Computed values

At the DFT-PBEsol level, InBiSe2 [Cm] shows a formation energy per atom of -0.4 eV/atom.
At the DFT-r2SCAN level, MgPd14Sb [P4/mmm] shows a free-carrier plasma frequency of 3.79 eV, a v_F,rms of 2.81 ×10⁵ m/s, a product of electrical resistivity ρ and carrier mean free path λ of 11.0 ×10⁻¹⁶ Ω m², a minimum plasma frequency of 3.48 eV, a Drude plasma energy (maximum over directions) of 3.93 eV and a resistivity × MFP along the best axis of 10.5 ×10⁻¹⁶ Ω m².
At the r2SCAN+U level, K4NaNp3O8 [R-3m] shows a magnetic polarization J of 0.43 T and a spin polarisation P(E_F) of 100 %.
At the DFT-HSE06 level, Fr2NbIBr5 [I4mm] shows a computed direct band gap of 1.22 eV.
At the HISS level, SrLa2Te2F4 [I4/mmm] shows a bulk modulus K of 73 GPa.
At the sX-LDA level, C4H4I2ZnN2 [Imma] shows a computed energy band gap of 2.4 eV.
At the DFT-r2SCAN level, Sc3Ru2Cu [Cmmm] shows a formation energy per atom of -0.5 eV/atom.
At the r2SCAN+rVV10 level, K3AsSe3 [P213] (absolute temperature 300 K) shows a cubic anharmonicity of the forces at classical thermal amplitudes as a percentage of the harmonic term of 27, a percentage contribution of four-phonon processes to the scattering of heat-carrying phonons of 13 and a coherences' conductivity κ_C as a percentage of total lattice thermal conductivity of 42.
According to DFT-PBEsol, La2GaO2 [I4/mmm] has a cell volume per atom of 22 A^3/atom.
According to DFT-r2SCAN, Sc3CoC4 on CdSe(10-10) has an interfacial energy σ of -1.06 J m-2.
At the DFT-r2SCAN level, olivine-type CaYGaO4 [Pnma] shows an avg. Bader charge (Ca) of 1.58 e, an avg. Bader charge (Y) of 2.27 e, an avg. Bader charge (Ga) of 1.86 e and an avg. Bader charge (O) of -1.43 e.
According to DFT-PBEsol, TaCu3 [Pm-3m] has a frequency of the lowest Γ-point optical mode (negative values denote imaginary frequencies) of 107.9 cm^-1.
At the r2SCAN+rVV10 level, BaSr2F [Fd-3m] shows an elastic stiffness C11 of 33.6 GPa, an elastic stiffness C12 of 13.0 GPa and an elastic stiffness C44 of 12.3 GPa.
At the DFT-HSE06 level, Al vacancy in GaAl3P4 [P-43m] shows a (-2/-3) charge transition level above the VBM of 1.68 eV and a (-2/-3) charge transition level below the CBM of 0.63 eV.
At the DFT-r2SCAN level, BaMn2As2 [I4/mmm] shows a Ba phonon band center of 71 cm^-1, a Mn phonon band center of 172 cm^-1 and an As phonon band center of 150 cm^-1.
At the DFT-r2SCAN level, V3WRu2 [P4/mmm] shows an elastic stiffness C11 of 440 GPa, an elastic stiffness C12 of 184 GPa, an elastic stiffness C13 of 171 GPa, an elastic stiffness C33 of 430 GPa, an elastic stiffness C44 of 103 GPa and an elastic stiffness C66 of 105 GPa.